Computed values

r²SCAN+U predicts that MgInCrO4 (space group P4122) has an rms vibrational amplitude of magnesium along a single axis at T = 0 K of 0.048 Å, an rms vibrational amplitude of indium along a single axis at T = 0 K of 0.033 Å, an rms vibrational amplitude of chromium along a single axis at T = 0 K of 0.035 Å and an rms vibrational amplitude of oxygen along a single axis at T = 0 K of 0.052 Å. r²SCAN+rVV10 gives Sr2MgSb2 (space group Cmc21, orthorhombic) an rms vibrational amplitude of strontium along a single axis at T = 0 K of 0.047 Å, an rms vibrational amplitude of magnesium along a single axis at T = 0 K of 0.061 Å and an rms vibrational amplitude of antimony along a single axis at T = 0 K of 0.041 Å. r2SCAN predicts that C15 HfZn2 (space group Fd-3m, cubic) has an rms vibrational amplitude of hafnium along a single axis at T = 0 K of 0.031 Å and an rms vibrational amplitude of zinc along a single axis at T = 0 K of 0.042 Å. r²SCAN+rVV10 predicts that Rb3KTl2Cl6 (space group C2/m) has an rms vibrational amplitude of rubidium along a single axis at T = 0 K of 0.057 Å, an rms vibrational amplitude of potassium along a single axis at T = 0 K of 0.067 Å, an rms vibrational amplitude of thallium along a single axis at T = 0 K of 0.048 Å and an rms vibrational amplitude of chlorine along a single axis at T = 0 K of 0.070 Å. r²SCAN+rVV10 gives ZnGa2Te2Se2 (space group P1, triclinic) an rms vibrational amplitude of zinc along a single axis at T = 0 K of 0.049 Å, an rms vibrational amplitude of gallium along a single axis at T = 0 K of 0.045 Å, an rms vibrational amplitude of tellurium along a single axis at T = 0 K of 0.040 Å and an rms vibrational amplitude of selenium along a single axis at T = 0 K of 0.044 Å. r²SCAN+U gives Ca2HfWO6 (space group P21/c, monoclinic) an rms vibrational amplitude of calcium along a single axis at T = 0 K of 0.049 Å, an rms vibrational amplitude of hafnium along a single axis at T = 0 K of 0.027 Å, an rms vibrational amplitude of tungsten along a single axis at T = 0 K of 0.026 Å and an rms vibrational amplitude of oxygen along a single axis at T = 0 K of 0.057 Å. r2SCAN gives YScV2O8 (space group I-4m2, tetragonal) an rms vibrational amplitude of yttrium along a single axis at T = 0 K of 0.035 Å, an rms vibrational amplitude of scandium along a single axis at T = 0 K of 0.046 Å, an rms vibrational amplitude of vanadium along a single axis at T = 0 K of 0.037 Å and an rms vibrational amplitude of oxygen along a single axis at T = 0 K of 0.062 Å. r2SCAN gives Zr2Ni2AlSb (space group I-42d, tetragonal) an rms vibrational amplitude of zirconium along a single axis at T = 0 K of 0.034 Å, an rms vibrational amplitude of nickel along a single axis at T = 0 K of 0.040 Å, an rms vibrational amplitude of aluminum along a single axis at T = 0 K of 0.049 Å and an rms vibrational amplitude of antimony along a single axis at T = 0 K of 0.032 Å. r2SCAN predicts that YTaO4 (space group P21/c, monoclinic) has an rms vibrational amplitude of yttrium along a single axis at T = 0 K of 0.036 Å, an rms vibrational amplitude of tantalum along a single axis at T = 0 K of 0.027 Å and an rms vibrational amplitude of oxygen along a single axis at T = 0 K of 0.055 Å. r2SCAN predicts that Zn3Sn2O7 (space group Cmc21, orthorhombic) has an rms vibrational amplitude of zinc along a single axis at T = 0 K of 0.043 Å, an rms vibrational amplitude of tin along a single axis at T = 0 K of 0.030 Å and an rms vibrational amplitude of oxygen along a single axis at T = 0 K of 0.055 Å. r2SCAN gives Ta3Sb (space group Pm-3n) an rms vibrational amplitude of tantalum along a single axis at T = 0 K of 0.028 Å and an rms vibrational amplitude of antimony along a single axis at T = 0 K of 0.031 Å. r²SCAN+U+rVV10 gives Rb2MnBr4 (space group I4/mmm) an rms vibrational amplitude of rubidium along a single axis at T = 0 K of 0.061 Å, an rms vibrational amplitude of manganese along a single axis at T = 0 K of 0.051 Å and an rms vibrational amplitude of bromine along a single axis at T = 0 K of 0.058 Å. r²SCAN+rVV10 gives zinc-blende HgTe an rms vibrational amplitude of mercury along a single axis at T = 0 K of 0.051 Å and an rms vibrational amplitude of tellurium along a single axis at T = 0 K of 0.044 Å. r2SCAN predicts that LiCoAs (space group P4/nmm, tetragonal) has an rms vibrational amplitude of lithium along a single axis at T = 0 K of 0.092 Å, an rms vibrational amplitude of cobalt along a single axis at T = 0 K of 0.042 Å and an rms vibrational amplitude of arsenic along a single axis at T = 0 K of 0.040 Å. r2SCAN predicts that FeB2 (space group Pnma) has an rms vibrational amplitude of iron along a single axis at T = 0 K of 0.031 Å and an rms vibrational amplitude of boron along a single axis at T = 0 K of 0.055 Å. r2SCAN gives Sm3MnAlS7 (space group P63, hexagonal) an rms vibrational amplitude of samarium along a single axis at T = 0 K of 0.037 Å, an rms vibrational amplitude of manganese along a single axis at T = 0 K of 0.049 Å, an rms vibrational amplitude of aluminum along a single axis at T = 0 K of 0.050 Å and an rms vibrational amplitude of sulfur along a single axis at T = 0 K of 0.051 Å. r²SCAN+U predicts that NiTeO4 (space group P21/c) has an rms vibrational amplitude of nickel along a single axis at T = 0 K of 0.039 Å, an rms vibrational amplitude of tellurium along a single axis at T = 0 K of 0.027 Å and an rms vibrational amplitude of oxygen along a single axis at T = 0 K of 0.053 Å. r2SCAN predicts that Hg2OCl (space group C2/c) has an rms vibrational amplitude of mercury along a single axis at T = 0 K of 0.038 Å, an rms vibrational amplitude of oxygen along a single axis at T = 0 K of 0.059 Å and an rms vibrational amplitude of chlorine along a single axis at T = 0 K of 0.064 Å. r2SCAN predicts that ordered Ta1.8Nb0.2O5 (space group I-4, tetragonal) has an rms vibrational amplitude of tantalum along a single axis at T = 0 K of 0.027 Å, an rms vibrational amplitude of niobium along a single axis at T = 0 K of 0.035 Å and an rms vibrational amplitude of oxygen along a single axis at T = 0 K of 0.059 Å. r²SCAN+rVV10 gives mitrofanovite Pt3Te4 (space group R-3m) an rms vibrational amplitude of platinum along a single axis at T = 0 K of 0.030 Å and an rms vibrational amplitude of tellurium along a single axis at T = 0 K of 0.035 Å. r2SCAN gives Cu2InGaS4 (space group I-4) an rms vibrational amplitude of copper along a single axis at T = 0 K of 0.053 Å, an rms vibrational amplitude of indium along a single axis at T = 0 K of 0.041 Å, an rms vibrational amplitude of gallium along a single axis at T = 0 K of 0.043 Å and an rms vibrational amplitude of sulfur along a single axis at T = 0 K of 0.050 Å. r²SCAN+U predicts that Y3CrO6 (space group R-3, rhombohedral) has an rms vibrational amplitude of yttrium along a single axis at T = 0 K of 0.034 Å, an rms vibrational amplitude of chromium along a single axis at T = 0 K of 0.036 Å and an rms vibrational amplitude of oxygen along a single axis at T = 0 K of 0.054 Å.